Computed values

Compound  Symmetry  Method  Average volume per atom [Å³ per atom]
KVBr3  P6_3/m  DFT-r2SCAN  29.7
Cu3CdZnIn  P6_3mc  DFT-r2SCAN  14.8
CaHg2Pt3O6  P-3m1  r2SCAN+rVV10  14.6
HgNb3S6  P-6m2  DFT-r2SCAN  21.0